compound & space group & functional & mean Sc–neighbor distance (4 nearest neighbors) [Å] \\
\hline
AlSc$_{3}$GeO$_{8}$ & Cm & DFT (r2SCAN) & 2.027 \\